[PET-OMat-S (machine-learned potential)] Hf3Se4Te2 (P3m1, trigonal), neutral Se vacancy (V_{Se}) (site 1 of 4), 36-atom cell, from the pure elements (remark: doubtful: it includes the strain energy of another functional's geometry): energy of formation = 3.52 eV
[B3PW91] tin yttrium sulfide (SnY4S7) (P-3m1, trigonal): theoretical Eg^dir = 2.575 eV